Simulation summary

Crystal	Case	Theory	Remark	Result
P_Si substitutional defect at the interface of beta-Si3N4 on Si(111)	1.95×10¹⁴ cm⁻²	HSE06	another sort of site lies lower; a nearly equal site gives another shift; an idealized interface; this method failed its lab check	segregation energy (from the interior of Si) -0.25 eV; potential step from the dopant (rise of Si3N4's bands against Si's) 0.06 eV
Te substituting for Si at the NiSi2(110)/Si(110) interface	0.8×10¹⁴ cm⁻²	r2SCAN	an idealized interface; this method failed its lab check	segregation energy (from the interior of Si) -1.09 eV; segregation energy (from the interior of NiSi2) -1.61 eV; shift of the electron barrier (doped less clean) -0.09 eV
Sn substituting for Ga at the Au(001)/GaAs(001) interface	1.56×10¹⁴ cm⁻²	r2SCAN	the reference site may not be converged; a lone dopant may differ; an idealized interface; this method failed its lab check on Si and Ge	segregation energy (from the interior of GaAs) -1.29 eV
Se substituting for Ge or Si at the NiSi0.5Ge0.5(10-1)/Si0.5Ge0.5(111) interface	1.88×10¹⁴ cm⁻²	HSE06	an idealized interface; the same calculation in r2SCAN failed its lab check	segregation energy (from the interior of Si0.5Ge0.5) -2.69 eV; segregation energy (from the interior of NiSi0.5Ge0.5) -1.75 eV; partition energy (inside NiSi0.5Ge0.5 less inside Si0.5Ge0.5) -0.94 eV; shift of the electron barrier (doped less clean) -0.09 eV